Simulation summary

Formula & Symmetry & System & measured & Method & Remark & Result \\
\hline
CuYSeS & P3m1 & hole carriers & - & r2SCAN + spin-orbit coupling & - & maximum power factor divided by relaxation time at 300 K with a Seebeck coefficient magnitude of at least 100 μV/K 7.5 ×10¹⁰ W/(m K² s) \\
Bi$_2$BaF$_{12}$ & P1 & - & - & r2SCAN and r2SCAN+rVV10 & - & highest polar longitudinal optical phonon frequency 613 1/cm \\
CuGaTe1.792S0.208 & I-42d & random alloy & - & r2SCAN+rVV10 & - & average nearest-neighbor distance d(Cu–Te) 2.56 Å; average nearest-neighbor distance d(Cu–S) 2.30 Å; average nearest-neighbor distance d(Ga–Te) 2.63 Å; average nearest-neighbor distance d(Ga–S) 2.37 Å \\
GaTh & Pnma & - & - & r²SCAN & - & net spin moment with SOC 0.31 μB per formula unit \\
Mn$_4$LiO$_8$ & P2$_1$2$_1$2$_1$ & - & - & r2SCAN+U & - & incompressibility 120 GPa \\
barium aluminate & C2 & - & BaAl2O4 (P63): refractive index 1.683 (at 589 nm) & r²SCAN & doubtful & mean high-frequency relative permittivity 2.856; isotropically averaged refractive index n(λ → ∞) 1.690 \\
HgCu$_2$Ra$_2$Tl$_2$O$_8$ & I4mm & - & - & r2SCAN+U & One compound that might be among its lowest competing phases, Ra8Cu4Hg4O17 (structure by analogy, space group C2/m, with 33 atoms in its primitive cell), went uncalculated, so the energy above the hull may be too low & energy above hull (E$_{hull}$) 42 meV/atom \\
thallium cobaltinitrite & Fm$\bar{3}$ & - & - & r2SCAN+U & - & enthalpy of formation -0.55 eV atom⁻¹ \\
In$_2$Mg$_2$CsCl$_7$ & R32 & - & - & r2SCAN+rVV10 & - & first-neighbor distance r(Mg–Cl) 2.32 Å; first-neighbor distance r(In–Cl) 2.82 Å; first-neighbor distance r(Cs–Cl) 3.44 Å \\
aluminum monotelluride & Fmm2 & - & - & HSE12 & - & calculated direct gap E$_g$,dir 2.775 eV \\
SiO$_2$ glass & - & substitutional Ca on the Si site (Ca$_{Si}$), mean over sites & - & HSE06 & this method missed its lab check; a learned potential made the glass; HSE06 spreads holes too much in silica & unrelaxed charge transition level from E$_{VBM}$, -1 → 0 in the -1 geometry 1.24 eV; vertical charge transition level below the CBM, charge -1 to 0 6.25 eV; unrelaxed charge transition level from E$_{VBM}$, -1 → -2 in the -1 geometry 5.68 eV; vertical charge transition level below the CBM, charge -1 to -2 1.81 eV; unrelaxed charge transition level from E$_{VBM}$, -2 → -1 in the -2 geometry 2.40 eV; vertical charge transition level below the CBM, charge -2 to -1 5.07 eV \\
BaB4O7 & Pmn21 & - & - & r²SCAN & - & energy offset between the first and second valence bands 0.00 eV \\
NiI$_2$F$_2$ & Cmmm & - & - & r2SCAN+U+rVV10 & - & enthalpy of formation -0.89 eV atom⁻¹ \\
K2Ga2GeO6 & C2/m & at 9 GPa & - & HSE06 & - & lowest zone-center optical phonon frequency (negative if imaginary) 120.5 1/cm \\
Ga2TiO5 & Cmcm & ion: Cu, by: interstitial, directions: 1 & - & a search for hops corrected in HSE06 (with a learned potential, which alone relaxed some or all structures) & here with no correction for the supercell's size & copper interstitial migration energy along the most favorable pathway (HSE06) 1.063 eV \\
Si$_2$N$_2$O glass & - & substitutional H on the O site (H$_{O}$), mean over sites & - & HSE06 & this method missed its lab check in oxides; a learned potential made the glass; only 3 of 6 sites gave a value & unrelaxed charge transition level from E$_{VBM}$, -1 → 0 in the -1 geometry 0.67 eV; vertical charge transition level below the CBM, charge -1 to 0 4.03 eV \\
In2BiTe & Cmcm & (001) surface, 6.1 Å film & - & HSE06 & - & WF 4.59 eV \\
Ga$_2$ZnTe$_2$S$_2$ & P1 & - & - & r2SCAN+rVV10 and r2SCAN & - & effective e$_{33}$ along the optimum direction 0.17 C m⁻²; maximum d$_{33}$ over all directions 2.5 pC/N; max. shear d coefficient 4.3 pC/N; magnitude of d$_h$ 1.1 pC/N; largest longitudinal open-circuit electric field per unit uniaxial stress 27.1 mV m/N; largest electromechanical coupling k_t² 0.3 % \\
NaLi$_{2}$SbCl$_{8}$ & No. 2 & - & - & r2SCAN+rVV10 & - & energy above hull (E$_{hull}$) 69 meV/atom; E$_{coh}$ per atom 2.95 eV atom⁻¹; ρ$_{calc}$ 2.46 g cm⁻³; spin-orbit-corrected formation energy per atom -1.477 eV atom⁻¹ \\
TlCuO & I-4m2 & - & - & r²SCAN & - & electron mass m* in the basal (ab) plane 0.45 m0; electron effective mass along the c axis 0.68 m0 \\
CH$_2$ClI & Pna2$_1$ & - & - & r2SCAN+rVV10 & - & energy above hull (E$_{hull}$) 185 meV/atom; E$_{coh}$ per atom 3.16 eV atom⁻¹; ρ$_{calc}$ 3.03 g cm⁻³; spin-orbit-corrected formation energy per atom -0.129 eV atom⁻¹ \\
Sr2PtSn6 & Amm2 & - & - & r²SCAN & - & L* (CIELAB colour) 79; color coordinate a* 2; color parameter b* 5; chroma (C*$_{ab}$) 5 \\
CdBe$_3$SeTe$_3$ & R3m & on the lattice of Be3ZnSeTe3 & - & r²SCAN & - & lowest zone-center optical phonon frequency (negative if imaginary) 29.17 1/cm; mean high-frequency relative permittivity 6.969; isotropically averaged refractive index n(λ → ∞) 2.640 \\
InSbF6 & C2/m & - & - & r²SCAN & - & unit-cell parameter a 9.962 Å; b 6.039 Å; length of lattice vector c 5.746 Å; ρ$_{calc}$ 4.112 g cm⁻³; average nearest-neighbor distance 2.099 Å; conventional unit-cell parameter β 125.0 deg \\